1. Cr4Mn3 (I4/mmm): DFT-r2SCAN plasma frequency ωp 3.40 eV, Fermi-surface rms average of vF 3.85 ×10⁵ m/s, figure of merit ρ0λ 17.6 ×10⁻¹⁶ Ω m², lowest free-carrier plasma energy 3.22 eV, maximum plasma frequency 3.48 eV, product of bulk resistivity and mean free path (ρ0λ) along the optimal axis 17.2 ×10⁻¹⁶ Ω m²